Simulation summary

DyAuAl(101) surface (Pnma), Dy2Au termination above Al | r²SCAN | tensile surface stress τ averaged over in-plane directions: 0.2 N/m
bilayer with In2Se3-down on top of In2Se3-up | r2SCAN+rVV10 (remark: unreliable, as it has next to no gap) | interlayer binding energy: 12.09 meV/Å^2 | interlayer distance: 3.475 Å | interfacial dipole: -0.197 eV
Ti3WB4 (Pm) | r²SCAN (remark: metallic, and in good metals electrons carry most of the heat) | Pugh ratio (K/G): 1.19 | longitudinal speed of sound: 8.50 km s⁻¹ | S-wave velocity VS: 5.35 km s⁻¹ | average sound speed v_avg: 5.89 km s⁻¹ | Debye temperature θD: 804 K | κ_min: 2.2 W m⁻¹ K⁻¹
Mg3TcN4 (Pmn21) | HSE06 | calculated band gap: 1.03 eV
Ca6Si2ON (Fm-3m) | r²SCAN | G-modulus: 44.6 GPa | Young modulus: 109 GPa | Poisson's ratio: 0.22 | density ρ: 2.55 g/cm3 | bulk modulus B: 64.2 GPa | universal anisotropy index A^U: 0.15
Ge0.244Pb0.756Se (Fm-3m), random solid solution | r2SCAN+rVV10 (remark: The cell didn't keep the structure that is given, since the atoms of one kind of site moved 0.10 Å together, so its values are those of a distorted form) | mean atomic volume: 27.9 Å³ per atom
SrCaOs6Pt2Sb24 (R-3) | r²SCAN | mean atomic volume: 24.3 Å³ per atom
La3Rh3Bi4 (I-43d) | r2SCAN+rVV10 | density ρ: 10.1 g/cm3
Ca2YRuO6 (Pc) | r²SCAN | G-modulus: 66.0 GPa | Young modulus: 172 GPa | Poisson's ratio: 0.30 | density ρ: 4.82 g/cm3 | bulk modulus B: 143 GPa | universal anisotropy index A^U: 0.36
non-crystalline Zr70Al18Mo12 | r²SCAN (remark: a learned potential made the glass) | density ρ: 6.323 g/cm3 | mean number of nearest neighbours: 12.367 | average bond length d_avg: 3.107 Å | formation energy per atom: -0.056 eV per atom
SnO(SO4) (C2/c), valence-band holes | HSE06+SOC (remark: The holes are so heavy that they may hop rather than move in bands, which the calculation assumes) | maximum power factor per unit relaxation time (PF/τ) at 300 K: 14 ×10¹⁰ W/(m K² s) | maximum power factor per unit relaxation time (PF/τ) at 600 K: 14 ×10¹⁰ W/(m K² s) | maximum power factor per unit relaxation time (PF/τ) at 900 K: 14 ×10¹⁰ W/(m K² s)
GaGePb (R-3m) | PBEsol+D3(BJ) | density of states within about 0.2 eV of the Fermi energy: 0.333 states/eV per atom